Calculations on orthorhombic Al2 F9 V1 (No. 63) with PBE+U yield a total magnetic moment of 0.00 μB per formula unit.